When Zn5SeTe4 (Imm2) is calculated with Stillinger-Weber (force field), the conventional cell volume is 544.0 Å³, the number of formula units Z is 2 and the volume per atom is 27.20 Å³.

We ran PET-OMAD-S (machine-learned potential) on In2AlBSb4 (Cm) and found that its conventional cell volume is 455.0 Å³ and its number of formula units Z is 2.

We ran PET-OMAD-S (machine-learned potential) on MgCdS2 (I-42d) and found that its conventional cell volume is 377.2 Å³, its number of formula units Z is 4 and its volume per atom is 23.58 Å³.

When ZrNbWN3 (P-3m1) is calculated with r2SCAN, the conventional cell volume is 130.6 Å³ and the number of formula units Z is 2.

When CrPdFeNi3 (R3m) is calculated with PBEsol (remark: not the ground state), the conventional cell volume (hexagonal axes, Z = 3) is 213.7 Å³.

When MoRhCoCu (F-43m) is calculated with r2SCAN (remark: not the ground state), the conventional cell volume is 209.2 Å³ and the number of formula units Z is 4.

We ran r²SCAN+rVV10 on SrB2ZrS3O3 (P1) and found that its conventional cell volume (10 atoms) is 163.9 Å³.

We ran r2SCAN on Ga2Al2SiGeO10 (P1) and found that its conventional cell volume is 368.8 Å³ and its number of formula units Z is 2.

When K2NiF4-type Ba2ZrO4 is calculated with r2SCAN, the conventional cell volume (14 atoms) is 237.2 Å³ and the volume per atom is 16.95 Å³.

We ran r²SCAN+D3(BJ) on Al3B3N5P (P3m1) and found that its conventional cell volume is 146.9 Å³ and its number of atoms in the cell is 12.

We ran PET-MAD-S 1.6 (machine-learned potential) on wurtzite InP and found that its conventional cell volume (4 atoms) is 102.9 Å³ and its volume per atom is 25.72 Å³.

When Mg2Cd2SSe3 (P3m1) is calculated with PBEsol, the conventional cell volume is 210.3 Å³ and the number of formula units Z is 1.